Computed values

compound  space group  method  result
TbPo  Fm-3m, cubic  r2SCAN+rVV10  avg. Bader charge (Tb) 1.46 e; avg. Bader charge (Po) -1.46 e
NaHg2O2I  P6222  DFT-r2SCAN  avg. Bader charge (Na) 0.89 e; avg. Bader charge (Hg) 0.84 e; avg. Bader charge (O) -1.03 e; avg. Bader charge (I) -0.53 e
Mg5Ag2Ga2  C2/m, monoclinic  DFT-r2SCAN  avg. Bader charge (Mg) 1.44 e; avg. Bader charge (Ag) -2.15 e; avg. Bader charge (Ga) -1.45 e
Ca2NiSn2  Pmmn  DFT-r2SCAN  avg. Bader charge (Ca) 1.36 e; avg. Bader charge (Ni) -0.73 e; avg. Bader charge (Sn) -0.99 e
Ti5MoRh4  P4/mmm, tetragonal  DFT-r2SCAN  avg. Bader charge (Ti) 1.38 e; avg. Bader charge (Mo) -1.10 e; avg. Bader charge (Rh) -1.45 e
YRhGe3  I4mm, tetragonal  DFT-r2SCAN  avg. Bader charge (Y) 1.76 e; avg. Bader charge (Rh) -1.03 e; avg. Bader charge (Ge) -0.24 e
YPO  Pnma  DFT-r2SCAN  avg. Bader charge (Y) 2.03 e; avg. Bader charge (P) -0.57 e; avg. Bader charge (O) -1.46 e
SmZnPO  R-3m, rhombohedral  DFT-r2SCAN  avg. Bader charge (Sm) 2.06 e; avg. Bader charge (Zn) 0.65 e; avg. Bader charge (P) -1.31 e; avg. Bader charge (O) -1.41 e
AgAu4In  C2/m, monoclinic  DFT-r2SCAN  avg. Bader charge (Ag) 0.20 e; avg. Bader charge (Au) -0.27 e; avg. Bader charge (In) 0.89 e
LiGeTe2  P-1, triclinic  r2SCAN+rVV10  avg. Bader charge (Li) 0.90 e; avg. Bader charge (Ge) 0.34 e; avg. Bader charge (Te) -0.62 e
Sr2PdPt3Zn4  P-4m2, tetragonal  DFT-r2SCAN  avg. Bader charge (Sr) 1.44 e; avg. Bader charge (Pd) -0.52 e; avg. Bader charge (Pt) -1.21 e; avg. Bader charge (Zn) 0.32 e
Ni6AlAs  P4/mmm, tetragonal  DFT-r2SCAN  avg. Bader charge (Ni) -0.32 e; avg. Bader charge (Al) 2.05 e; avg. Bader charge (As) -0.12 e
Ta6W5Mn  Immm, orthorhombic  DFT-r2SCAN  avg. Bader charge (Ta) 0.68 e; avg. Bader charge (W) -0.77 e; avg. Bader charge (Mn) -0.20 e
VAuZn  Cmcm, orthorhombic  DFT-r2SCAN  avg. Bader charge (V) 0.82 e; avg. Bader charge (Au) -1.00 e; avg. Bader charge (Zn) 0.18 e
Bi2S6O21  P-1, triclinic  DFT-r2SCAN  avg. Bader charge (Bi) 2.31 e; avg. Bader charge (S) 4.01 e; avg. Bader charge (O) -1.37 e
Hf4ZnGe  P4/mcc, tetragonal  DFT-r2SCAN  avg. Bader charge (Hf) 0.75 e; avg. Bader charge (Zn) -1.38 e; avg. Bader charge (Ge) -1.61 e
Ca7Mg2N6  C2/m, monoclinic  DFT-r2SCAN  avg. Bader charge (Ca) 1.38 e; avg. Bader charge (Mg) 1.64 e; avg. Bader charge (N) -2.15 e
CaAl  I4/mmm  DFT-r2SCAN  avg. Bader charge (Ca) 1.27 e; avg. Bader charge (Al) -1.27 e
HgV4Te8  F-43m  r2SCAN+rVV10  avg. Bader charge (Hg) 0.05 e; avg. Bader charge (V) 1.16 e; avg. Bader charge (Te) -0.59 e
Ca3ScRhO6  R-3c, rhombohedral  DFT-r2SCAN  avg. Bader charge (Ca) 1.58 e; avg. Bader charge (Sc) 1.99 e; avg. Bader charge (Rh) 1.21 e; avg. Bader charge (O) -1.32 e
CaScTe2  R-3m, rhombohedral  r2SCAN+rVV10  avg. Bader charge (Ca) 1.41 e; avg. Bader charge (Sc) 1.56 e; avg. Bader charge (Te) -1.49 e
Cu2FeGaO4  P-3m1, trigonal  r2SCAN+U  avg. Bader charge (Cu) 0.60 e; avg. Bader charge (Fe) 1.90 e; avg. Bader charge (Ga) 1.99 e; avg. Bader charge (O) -1.27 e
ZrPdGa  P-6m2, hexagonal  DFT-r2SCAN  avg. Bader charge (Zr) 1.54 e; avg. Bader charge (Pd) -1.16 e; avg. Bader charge (Ga) -0.38 e
Ti4Mn2Ga5  P2/m  DFT-r2SCAN  avg. Bader charge (Ti) 1.04 e; avg. Bader charge (Mn) -0.39 e; avg. Bader charge (Ga) -0.67 e